DFT results

1. orthorhombic V9Zn (Cmmm): r²SCAN conventional cell volume (20 atoms) 266.2 Å³
2. InGaV2O8 (C2/m): r²SCAN unit-cell volume 300.6 Å³, number of formula units Z 2
3. monoclinic Cu8AuAl2 (C2/m): r²SCAN cell volume V (Z = 2) 276.3 Å³
4. Ca2CoO4 (Fddd): PBE0 cell volume V (Z = 8) 785.1 Å³, volume per atom 14.02 Å³
5. BiSbTe4 (C2/m): GGA-PBEsol cell volume V 377.1 Å³, number of atoms in the cell 12, volume per atom 31.43 Å³
6. RuPt5 (Cmmm): SOGGA11 cell volume V 179.2 Å³, number of atoms in the cell 12
7. tetragonal FeCuO (P4/nmm): DFT-LDA (remark: not the ground state) unit-cell volume 58.40 Å³, number of atoms in the cell 6
8. cubic CO2 (carbon dioxide) (Fm-3m): rVV10 unit cell volume 94.74 Å³, number of formula units Z 4
9. tetragonal TaW2Mo5 (P42/mmc): MACE-MPA-0 (machine-learned potential) unit-cell volume (Z = 2) 257.2 Å³, volume per atom 16.07 Å³
10. tetragonal Ba2CaF6 (I4/mmm): PET-MAD-S 1.6 (machine-learned potential) unit cell volume (18 atoms) 303.9 Å³
11. tetragonal Mg2AgAlTe4 (I-42m): r²SCAN conventional cell volume 515.2 Å³, number of atoms in the cell 16
12. rhombohedral Ba3Sc4O9 (R-3): MACE-MPA-0 (machine-learned potential) conventional cell volume (hexagonal axes, 48 atoms) 712.9 Å³
13. La6Zn4AlIn (I4/mmm): GGA-PBEsol unit cell volume 624.6 Å³, number of formula units Z 2
14. hexagonal Hf2InP (P63/mmc): r²SCAN cell volume 163.8 Å³, number of formula units Z 2, volume per atom 20.48 Å³
15. CuCd2GaSe4 (I-42m): HSE06+D3 unit cell volume (16 atoms) 389.1 Å³
16. orthorhombic CdHgMgTe3 (Imm2): r²SCAN cell volume (Z = 2) 417.9 Å³
17. tetragonal NiAg8 (I4/mmm): r²SCAN conventional cell volume 297.2 Å³, number of formula units Z 2, volume per atom 16.51 Å³
18. rhombohedral Cs3SbTe3 (R3m): MACE-MPA-0 (machine-learned potential) unit cell volume (hexagonal axes) 1072 Å³, number of atoms in the cell 21, volume per atom 51.02 Å³
19. rhombohedral CoSc2ZrO6 (R3): r2SCAN+U volume of the conventional unit cell (hexagonal axes, Z = 3) 350.7 Å³
20. BaPtSb (P-6m2): GGA-PBEsol conventional cell volume (3 atoms) 87.08 Å³, volume per atom 29.03 Å³
21. trigonal Cu2C2N2TeSe (P3m1): MACE-MPA-0 (machine-learned potential) conventional cell volume 348.1 Å³, number of formula units Z 2, volume per atom 21.75 Å³
22. tetragonal WFeRh2 (I4/mmm): r²SCAN cell volume V 110.3 Å³, number of atoms in the cell 8
23. monoclinic SnGeSe2 (C2): PET-OMAD-S (machine-learned potential) cell volume 774.1 Å³, number of formula units Z 8, volume per atom 24.19 Å³
24. monoclinic SnNb2O5 (C2/m): r2SCAN+rVV10 unit cell volume (Z = 20) 2466 Å³, volume per atom 15.41 Å³